Computed values

- C₁₆H₁₆CoN₂O₄ (P-1, no. 2): r²SCAN+rVV10 band gap pressure coefficient -27.6 meV/GPa, theoretical band-gap deformation potential dE_g/d ln V 0.49 eV, theoretical a_V (lowest direct gap) 0.45 eV, logarithmic volume derivative of the magnetic moment 0.00, hydrostatic bulk modulus 17.6 GPa